DFT results

r2SCAN meta-GGA run on Pt₅GeSi (P4/mmm, no. 123) finished: ε_1 at 633 nm = 3.8, imaginary dielectric function ε_2(633 nm) = 46
r2SCAN meta-GGA run on Y₃MgPd₂CuAl₂ (Amm2, no. 38) finished: ε_1 at 633 nm = -2.5, imaginary dielectric function ε_2(633 nm) = 17